Calculated properties

Calculations on rhombohedral BCsS2 [R-3c] with hybrid DFT (HSE06) yield a calculated least direct gap of 3.85 eV and a calculated band gap with spin-orbit coupling of 3.85 eV.
Calculations on tetragonal BeWO4 (beryllium tungstate) [I-4] with hybrid DFT (HSE06) yield a calculated least direct gap of 6.48 eV.
With hybrid DFT (HSE06), we obtain for rhombohedral CuO3P [R-3] a calculated least direct gap of 3.74 eV and a calculated band gap with spin-orbit coupling of 3.58 eV.
With hybrid DFT (HSE06), we obtain for Na2UO4 [P2/m] a calculated least direct gap of 2.60 eV.